DFT results

We ran r2SCAN+rVV10 on Pbam Y4C5(110) on P63mc CdSe(11-20) and found that its shortest interatomic distance across the interface is 2.30 Å and its interfacial dipole is -0.86 eV.
When cubic BaCaInGa (space group F-43m, no. 216) is calculated with DFT-r2SCAN, the density of states at the Fermi energy is 0.43 per eV per atom.
We ran DFT-r2SCAN on pseudocubic Si3P4 (space group P-43m) and found that its conduction-band Fröhlich electron–phonon coupling constant is 0.121, its polaronic binding energy of a conduction electron is 6.2 meV, its electron polaron mass is 0.46 mₑ, its Fröhlich electron-phonon coupling parameter for holes is 0.109, its binding energy of the hole polaron is 5.6 meV and its polaronic hole mass is 0.48 mₑ.
We ran DFT-HSE06 on the (1 0 0) facet of monoclinic Mo2Rh2Pt5 (space group C2/m, no. 12) (d_slab = 4.1 Å) (remark: doubtful: it includes the strain energy of another functional's geometry) and found that its surface energy σ is 2.36 J/m^2.
We ran r2SCAN+rVV10 with HSE06 band edges on S on In's site in InAsS3 (space group Pnma) (in the growth that favours it most) (remark: further charges may be stable) and found that its formation energy in the +1 charge state with the Fermi level at the valence band maximum is -0.06 eV and its formation energy in the -1 charge state with the Fermi level at the valence band maximum is 2.27 eV.
We ran DFT-r2SCAN on La3Al2RhO9 (space group P-3m1) and found that its ratio of bulk modulus to shear modulus is 1.99, its longitudinal elastic wave velocity (v_l) is 7.01 km/s, its transverse elastic wave velocity v_t is 3.85 km/s, its average sound velocity is 4.29 km/s, its Debye temperature T_D is 569 K and its amorphous limit of the lattice thermal conductivity is 1.6 W m-1 K-1.
We ran DFT-r2SCAN on hexagonal YAuIn (space group P-62m, no. 189) and found that its Im ε_inter at ħω = 3 eV is 18 and its Im ε_inter at ħω = 5 eV is 5.8.
When trigonal HfZr2Mn8Al (space group P3m1, no. 156) is calculated with DFT-r2SCAN, the atomic volume is 15.6 Å^3/atom.